According to r²SCAN+rVV10 with HSE06 band edges, tetragonal Ba₄As₂O (001) with a rhombohedral SrCeN₂ (101̄4) overlayer has a VBM of the film relative to the substrate of -0.51 eV and a CBM of the film relative to the substrate of 0.33 eV.
According to r²SCAN+rVV10 with HSE06 band edges, hexagonal InN (101̄0) with an orthorhombic Si₂N₂O (100) overlayer has a VBM of the film relative to the substrate of -1.51 eV and a CBM of the film relative to the substrate of 4.46 eV.
According to r²SCAN+rVV10 with HSE06 band edges, orthorhombic Ta₃I₇ (001) with a TiO₂ (112) [I4₁/amd] overlayer has a VBM of the film relative to the substrate of -2.80 eV and a CBM of the film relative to the substrate of -0.45 eV.
According to r²SCAN+rVV10 with HSE06 band edges, tetragonal LaOF (001) with a tetragonal BaTiO₃ (100) overlayer has a VBM of the film relative to the substrate of -0.808 eV and a CBM of the film relative to the substrate of -3.92 eV.
According to r²SCAN+rVV10 with HSE06 band edges, monoclinic La₂SiO₅ (100) with an orthorhombic MoO₃ (100) overlayer has a VBM of the film relative to the substrate of -1.93 eV and a CBM of the film relative to the substrate of -4.97 eV.
At the r²SCAN+rVV10 with HSE06 band edges level, tetragonal MgSiAs₂ (100) with an orthorhombic LaYO₃ (110) overlayer shows a VBM of the film relative to the substrate of -2.60 eV and a CBM of the film relative to the substrate of 2.00 eV.
At the r²SCAN+rVV10 with HSE06 band edges level, corundum-type Cr₂O₃ (101̄1) with a cubic BP (110) overlayer shows a VBM of the film relative to the substrate of 2.44 eV and a CBM of the film relative to the substrate of -0.16 eV.
At the r²SCAN+rVV10 with HSE06 band edges level, orthorhombic Sb₂S₃ (101) with a trigonal Nd₂O₂Se (011̄1) overlayer (remark: 4f levels left out) shows a VBM of the film relative to the substrate of -0.0552 eV and a CBM of the film relative to the substrate of 1.14 eV.
At the r²SCAN+rVV10 with HSE06 band edges level, cubic SrN₂O₆ (110) with a tetragonal ZnGeAs₂ (110) overlayer shows a VBM of the film relative to the substrate of 4.47 eV and a CBM of the film relative to the substrate of -0.291 eV.
According to r²SCAN+rVV10 with HSE06 band edges, I-42d CuAlTe2(103) on I-42d CuInSe2(103), fit 2 (remark: not checked against measurements) has a VBM of the film relative to the substrate of 0.30 eV and a CBM of the film relative to the substrate of 1.66 eV.
According to r²SCAN+rVV10 with dielectric-dependent hybrid r²SCAN band edges, tetragonal InGaP₂ (001) [zincblende (100)] with a tetragonal ZnSiAs₂ (100) overlayer, lattice match 4 (remark: not checked against measurements) has a VBM of the film relative to the substrate of 0.27 eV and a CBM of the film relative to the substrate of 0.14 eV.
According to r²SCAN+rVV10 with HSE06 band edges, rhombohedral Sb₂Te₂Se (0001) with a rhombohedral CaCN₂ (011̄2) overlayer has a VBM of the film relative to the substrate of -0.826 eV and a CBM of the film relative to the substrate of 3.82 eV.
According to r²SCAN+rVV10 with HSE06 band edges, tetragonal Ba₄As₂O (101) with a monoclinic Lu₂SiO₅ (111̄) overlayer has a VBM of the film relative to the substrate of -3.66 eV and a CBM of the film relative to the substrate of 1.72 eV.
At the r²SCAN+rVV10 with HSE06 band edges level, hexagonal BaNiO₃ (112̄0) with a rhombohedral Al₂O₃ (011̄2) overlayer shows a VBM of the film relative to the substrate of 0.06 eV and a CBM of the film relative to the substrate of 5.06 eV.
According to r²SCAN+rVV10 with HSE06 band edges, P-3m1 HfS2(0001) on Fm-3m HfO2(111) has a VBM of the film relative to the substrate of 0.542 eV and a CBM of the film relative to the substrate of -3.04 eV.
At the r²SCAN+rVV10 with HSE06 band edges level, cubic CaS (100) with a tetragonal Cu₂ZnSiTe₄ (001) overlayer shows a VBM of the film relative to the substrate of 1.70 eV and a CBM of the film relative to the substrate of -0.82 eV.
According to r²SCAN+rVV10 with HSE06 band edges, tetragonal Ga₂AsP (100) [zincblende (110)] with a cubic MgAl₂O₄ (100) overlayer, lattice match 3 has a VBM of the film relative to the substrate of -3.04 eV and a CBM of the film relative to the substrate of 2.47 eV.
According to r²SCAN+rVV10 with HSE06 band edges, cubic Si (100) with a tetragonal CuBSe₂ (101) overlayer has a VBM of the film relative to the substrate of -0.0408 eV and a CBM of the film relative to the substrate of 1.19 eV.
At the r²SCAN+rVV10 with HSE06 band edges level, rhombohedral Ge₄As₂Te₇ (0001) with a β-BiF₃ (101) overlayer shows a VBM of the film relative to the substrate of -4.62 eV.
According to r²SCAN+rVV10 with HSE06 band edges, F-43m BN(100) on Pbca HfO2(010) has a VBM of the film relative to the substrate of 3.14 eV and a CBM of the film relative to the substrate of 2.92 eV.
At the r²SCAN+rVV10 with HSE06 band edges level, Fd-3m C(110) on F-43m YNiSb(110) shows a VBM of the film relative to the substrate of -1.13 eV and a CBM of the film relative to the substrate of 3.78 eV.
According to r²SCAN+rVV10 with HSE06 band edges, orthorhombic AlGaN₂ (010) [wurtzite (10-10)] with a high-temperature hexagonal BaAl₂O₄ (0001) overlayer has a VBM of the film relative to the substrate of -1.00 eV and a CBM of the film relative to the substrate of 0.25 eV.
According to r²SCAN+rVV10 with HSE06 band edges, cubic GaSb (110) with a monoclinic LaTaO₄ (001) overlayer has a VBM of the film relative to the substrate of -3.39 eV and a CBM of the film relative to the substrate of 0.99 eV.
According to r²SCAN+rVV10, tetragonal CuInSe₂ (101) with a tetragonal CuAlSe₂ (101) overlayer, lattice match 2 (remark: this method missed its lab check) has a VBM of the film relative to the substrate of -0.34 eV and a CBM of the film relative to the substrate of 1.16 eV.
According to r²SCAN+rVV10 with HSE06 band edges, rhombohedral Ga₂O₃ (0001) with a rhombohedral Al₂O₃ (0001) overlayer has a VBM of the film relative to the substrate of -0.0660 eV and a CBM of the film relative to the substrate of 3.50 eV. Measurements on the interface of Al2O3 with Ga2O3 find a valence band offset of 0.7 eV (Ga2O3's edge is the higher, Al2O3 by ALD, XPS Kraut method). Measurements on the interface of Ga2O3 with Al2O3 (γ) find a conduction band offset of 1.9 eV (Al2O3's edge is the higher, film, Al2O3 by pulsed laser deposition).
According to r²SCAN+rVV10 with HSE06 band edges, monoclinic InTaO₄ (110) with a cubic MgS (100) overlayer has a VBM of the film relative to the substrate of 2.03 eV and a CBM of the film relative to the substrate of 0.50 eV.
According to r²SCAN+rVV10 with HSE06 band edges, Fd-3m La2Hf2O7(110) on I4mm BaSrTi2O6(100) [perovskite (110)] has a VBM of the film relative to the substrate of 0.130 eV and a CBM of the film relative to the substrate of 2.73 eV.
According to r²SCAN+rVV10 with HSE06 band edges, P3221 SiO2(10-10) on P2/c InNbO4(010) has a VBM of the film relative to the substrate of 0.429 eV and a CBM of the film relative to the substrate of 3.42 eV.
At the r²SCAN+rVV10 with HSE06 band edges level, cubic SrTiO₃ (100) with a kesterite-type Cu₂ZnGeTe₄ (001) overlayer shows a VBM of the film relative to the substrate of 1.61 eV and a CBM of the film relative to the substrate of -1.33 eV.
According to r²SCAN+rVV10 with HSE06 band edges, cubic Si (100) with an orthorhombic LaAsTe (001) overlayer has a VBM of the film relative to the substrate of 0.06 eV and a CBM of the film relative to the substrate of -0.60 eV.
According to r²SCAN+rVV10 with HSE06 band edges, P2/c ScTaO4(110) on F-43m BN(110) has a VBM of the film relative to the substrate of -1.91 eV and a CBM of the film relative to the substrate of -1.91 eV.
At the r²SCAN+rVV10 with HSE06 band edges level, tetragonal FeGa₃ (001) with a cubic SrS (100) overlayer shows a VBM of the film relative to the substrate of -2.13 eV and a CBM of the film relative to the substrate of 0.361 eV.